| Crystal | Space group | Method | Remark | Result |
|---|---|---|---|---|
| Ag1 Al5 Te8 | C2 | r2SCAN+rVV10 | - | ΔE_hull 1 meV per atom; cohesive energy (E_coh) 3.48 eV/atom; density ρ 4.82 g/cm³; spin-orbit-corrected formation energy per atom -0.478 eV/atom |
| Cu1 Pr2 Rb1 S4 | Cmcm | r2SCAN+rVV10 | 4f levels left out | ΔE_hull 0.0 meV per atom; density ρ 4.57 g/cm³ |
| As2 Bi3 Na1 O10 | P1 | DFT-r2SCAN | - | ΔE_hull 0.0 meV per atom; cohesive energy (E_coh) 4.12 eV/atom; density ρ 6.75 g/cm³; spin-orbit-corrected formation energy per atom -1.395 eV/atom |
| Cl1 F6 I1 Rb2 | P1 | DFT-r2SCAN | - | ΔE_hull 19 meV per atom; cohesive energy (E_coh) 3.00 eV/atom; density ρ 3.59 g/cm³; spin-orbit-corrected formation energy per atom -2.055 eV/atom |